DFT results

SrSn2S4 (Pnma, orthorhombic) was studied in r2SCAN+rVV10, where its shear modulus G equals 12.1 GPa, its Young modulus equals 32.9 GPa, its Poisson's ratio equals 0.36, its ρ_calc equals 3.69 g/cc, its bulk modulus B equals 38.9 GPa and its universal anisotropy equals 0.55.
Within DFT-r2SCAN, Y6Ge2PSe3 (C2/m, monoclinic) is found to have a shear modulus G of 52.3 GPa, a Young modulus of 128 GPa, a Poisson's ratio of 0.22, a ρ_calc of 5.34 g/cc, a bulk modulus B of 76.3 GPa and a universal anisotropy of 0.44.
Y2IrPdAl4 (Amm2, orthorhombic) was studied in DFT-r2SCAN, where its shear modulus G equals 49.9 GPa, its Young modulus equals 128 GPa, its Poisson's ratio equals 0.28, its ρ_calc equals 6.37 g/cc, its bulk modulus B equals 94.0 GPa and its universal anisotropy equals 0.75.
Y3Mg3Rh2Zn (P-62m) was studied in DFT-r2SCAN, where its shear modulus G equals 27.3 GPa, its Young modulus equals 73.1 GPa, its Poisson's ratio equals 0.34, its ρ_calc equals 5.34 g/cc, its bulk modulus B equals 75.4 GPa and its universal anisotropy equals 0.44.
Ta3Nb2Pt (P4/mmm, tetragonal) was studied in DFT-r2SCAN, where its shear modulus G equals 55.8 GPa, its Young modulus equals 154 GPa, its Poisson's ratio equals 0.38, its ρ_calc equals 14.6 g/cc, its bulk modulus B equals 214 GPa and its universal anisotropy equals 0.19.
Within r2SCAN+U, Co3Mn3Nb2O16 (P1, triclinic) is found to have a shear modulus G of 72.0 GPa, a Young modulus of 184 GPa, a Poisson's ratio of 0.28, a ρ_calc of 5.10 g/cc, a bulk modulus B of 137 GPa and a universal anisotropy of 0.17.
Within DFT-r2SCAN, Ti2Mo2Rh2C2N (P63mc) is found to have a shear modulus G of 120 GPa and a Young modulus of 313 GPa.
Within r2SCAN+U, In2CrO5 (Pnma) is found to have a shear modulus G of 85 GPa and a Young modulus of 223 GPa.
Sc2CrB6 (Pbam, orthorhombic) was studied in DFT-r2SCAN, where its shear modulus G equals 212 GPa, its Young modulus equals 476 GPa, its Poisson's ratio equals 0.12, its ρ_calc equals 4.09 g/cc, its bulk modulus B equals 208 GPa and its universal anisotropy equals 0.07.
Within DFT-r2SCAN, GdRu2Ge2 (I4/mmm, tetragonal) is found to have a shear modulus G of 67.2 GPa, a Young modulus of 174 GPa, a Poisson's ratio of 0.30, a ρ_calc of 9.41 g/cc, a bulk modulus B of 143 GPa and a universal anisotropy of 0.15.
Within DFT-r2SCAN, MnPdPtCu (F-43m, cubic) is found to have a shear modulus G of 42.6 GPa, a Young modulus of 118 GPa, a Poisson's ratio of 0.39, a ρ_calc of 12.4 g/cc, a bulk modulus B of 173 GPa and a universal anisotropy of 13.
Within DFT-r2SCAN, Sc5O6 (C2/m, monoclinic) is found to have a shear modulus G of 106 GPa, a Young modulus of 262 GPa, a Poisson's ratio of 0.24, a ρ_calc of 4.19 g/cc, a bulk modulus B of 166 GPa and a universal anisotropy of 0.20.
Within DFT-r2SCAN, CeMgNi4 (F-43m, cubic) is found to have a shear modulus G of 59.2 GPa, a Young modulus of 155 GPa, a Poisson's ratio of 0.31, a ρ_calc of 7.86 g/cc, a bulk modulus B of 138 GPa and a universal anisotropy of 0.34.
Sc3Pd2Ga4 (C2/m, monoclinic) was studied in DFT-r2SCAN, where its shear modulus G equals 57.5 GPa, its Young modulus equals 146 GPa, its Poisson's ratio equals 0.27, its ρ_calc equals 6.67 g/cc, its bulk modulus B equals 106 GPa and its universal anisotropy equals 0.35.
Pd2Au7 (P-31m, trigonal) was studied in DFT-r2SCAN, where its shear modulus G equals 29 GPa and its Young modulus equals 82 GPa.
TiPd4Al (C2/m, monoclinic) was studied in DFT-r2SCAN, where its shear modulus G equals 41.1 GPa, its Young modulus equals 114 GPa, its Poisson's ratio equals 0.39, its ρ_calc equals 9.35 g/cc, its bulk modulus B equals 170 GPa and its universal anisotropy equals 4.5.
LaAlSn2 (P4/mmm, tetragonal) was studied in DFT-r2SCAN, where its shear modulus G equals 33.6 GPa, its Young modulus equals 85.1 GPa, its Poisson's ratio equals 0.27, its ρ_calc equals 6.49 g/cc, its bulk modulus B equals 60.7 GPa and its universal anisotropy equals 0.34.
Within r2SCAN+rVV10, Li2Tl3AgIn6Se12 (Cm, monoclinic) is found to have a shear modulus G of 11 GPa and a Young modulus of 31 GPa.
Sc6SiTe5 (C2/m) was studied in DFT-r2SCAN, where its shear modulus G equals 36.9 GPa, its Young modulus equals 91.8 GPa, its Poisson's ratio equals 0.24, its ρ_calc equals 5.21 g/cc, its bulk modulus B equals 59.8 GPa and its universal anisotropy equals 0.43.
Within DFT-r2SCAN, MgHf2S4 (Fd-3m, cubic) is found to have a shear modulus G of 24 GPa and a Young modulus of 66 GPa.
Within r2SCAN+rVV10, BaSi2As2 (P42mc, tetragonal) is found to have a shear modulus G of 38.7 GPa, a Young modulus of 95.4 GPa, a Poisson's ratio of 0.23, a ρ_calc of 4.57 g/cc, a bulk modulus B of 59.3 GPa and a universal anisotropy of 0.15.
C16H16O3 (P-1, triclinic) was studied in r2SCAN+rVV10, where its shear modulus G equals 5.2 GPa, its Young modulus equals 13.6 GPa, its Poisson's ratio equals 0.30, its ρ_calc equals 1.35 g/cc, its bulk modulus B equals 10.4 GPa and its universal anisotropy equals 2.5.
Within DFT-r2SCAN, In2TeS4 (I4/m) is found to have a shear modulus G of 16 GPa and a Young modulus of 38 GPa.
Mn2As3 (C2/m) was studied in DFT-r2SCAN, where its shear modulus G equals 37.5 GPa, its Young modulus equals 93.9 GPa, its Poisson's ratio equals 0.25, its ρ_calc equals 6.03 g/cc, its bulk modulus B equals 61.8 GPa and its universal anisotropy equals 0.52.